Simulation summary

formula; symmetry; method; remark; result
In3GaO6; R3; PBEsol; -; cell volume (hexagonal axes, 30 atoms) 358.3 Å³
AsSAt; P21/m; HSE03; -; "volume of the unit cell 201.6 Å³; number of formula units Z 2"
La6Bi3SbAs2; C2/m; r2SCAN+rVV10; -; volume of the unit cell (24 atoms) 808.1 Å³
CoGaB; P21/m; r²SCAN; -; unit cell volume (Z = 26) 858.0 Å³
NaLi5Br6; C2/m; r²SCAN; -; "cell volume 517.7 Å³; number of formula units Z 2"
rock-salt YSb; Fm-3m; PBEsol; -; unit cell volume (Z = 4) 229.0 Å³
delafossite CuGaO2; -; BEEF-vdW; -; "volume of the conventional unit cell (hexagonal axes, 12 atoms) 138.8 Å³; volume per atom 11.57 Å³"
HgU2O7; C2/m; r2SCAN+rVV10; -; "cell volume 264.0 Å³; number of formula units Z 2"
Mg2ZnO3; P-3m1; LDA; -; "unit cell volume 54.76 Å³; number of atoms in the cell 6"
CaTiP2O6; P-1; r2SCAN+U; -; "cell volume 1017 Å³; number of formula units Z 8; volume per atom 12.71 Å³"
RbNaO; R-3m; r²SCAN; doubtful: two programs disagree under PBEsol; "unit cell volume (hexagonal axes) 383.8 Å³; number of formula units Z 6"
ordered TaSnS3Te0.5Se0.5; P3m1; rVV10; -; volume of the unit cell (12 atoms) 280.5 Å³